DFT results

Q: What does PBEsol give for CuSr2O3 (Immm)?
A: The formation enthalpy is -2.17 eV per atom.

Q: What does r2SCAN give for MnMg3Se2Te2 (R3m) (remark: not the ground state)?
A: The formation enthalpy is -1.12 eV per atom.

Task: estimate the r2SCAN result for Nd3TbP4O16 (Cm).
Answer: formation enthalpy -3.25 eV per atom

Task: estimate the r2SCAN result for TbRb3F6 (I4/mmm).
Answer: formation enthalpy -3.46 eV per atom

Task: estimate the r²SCAN+rVV10 result for DyNdH2I4 (P-6m2).
Answer: formation enthalpy -1.42 eV per atom

Q: What does PBEsol give for Ba4SSe3 (R-3m)?
A: The formation enthalpy is -2.09 eV per atom.

Task: estimate the r2SCAN result for AlB2-type MgB2.
Answer: formation enthalpy -0.20 eV per atom
Experimentally, it has a formation enthalpy of -13.3 kcal/mol (298 K).

Q: What does HSE06+D3(BJ) give for SbClBr2 (P1)?
A: The formation enthalpy is -0.88 eV per atom.

Q: What does mBEEF give for Pt2ZnAl (P4/mmm)?
A: The formation enthalpy is -0.91 eV per atom.

Task: estimate the MACE-MPA-0 (a learned potential that was trained on PBE), at its own relaxed structure and not DFT's result for AlB2-type ZrB2 (P6/mmm).
Answer: formation enthalpy -1.00 eV per atom
Measurements on it find a formation enthalpy of -322.59 kJ/mol (298 K).

Q: What does r2SCAN give for Rh4CaB4 (P42/n)?
A: The formation enthalpy is -0.58 eV per atom.

Task: estimate the r²SCAN+U result for CrFeSr2O6 (P1).
Answer: formation enthalpy -2.43 eV per atom

Task: estimate the r2SCAN result for Zn3Rh4Ti2 (P-3m1).
Answer: formation enthalpy -0.70 eV per atom

Task: estimate the r²SCAN+rVV10 result for PaRbAs2 (R-3m).
Answer: formation enthalpy -0.98 eV per atom

Task: estimate the revPBE+D3 result for α-alane (AlH3).
Answer: formation enthalpy 0.01 eV per atom
Experiment gives AlH3 (R-3c) a formation enthalpy of -11 kJ/mol.

Task: estimate the MS0 result for GaNiMg (I4mm).
Answer: formation enthalpy -0.29 eV per atom